MgO (magnesium oxide) [P4₂/mnm, #136] (uniaxial strain ∥ [110]: -1%) was studied in r²SCAN (remark: doubtful: differences from other cells or methods may come from unequal k-meshes, smearings or other settings), where its lowest zone-center optical phonon frequency (negative if imaginary) equals 126.2 1/cm. Within r²SCAN, BiInS₃ [P2₁/m, #11] ((010) plane strained biaxially by +1.6%, remaining dimensions unchanged) is found to have a lowest zone-center optical phonon frequency (negative if imaginary) of 41.18 1/cm, a ⟨ε_∞⟩ of 8.450 and a n_∞ (orientational average) of 2.907. Within PBEsol, Cs₂CaZn₂Se₃S [Cm, #8] is found to have a lowest zone-center optical phonon frequency (negative if imaginary) of 46.88 1/cm, a ⟨ε_∞⟩ of 5.206 and a n_∞ (orientational average) of 2.282. Within PET-OMAD-S (machine-learned potential), TaTi2Ru3 [P4/mmm] is found to have a lowest zone-center optical phonon frequency (negative if imaginary) of 93.62 1/cm.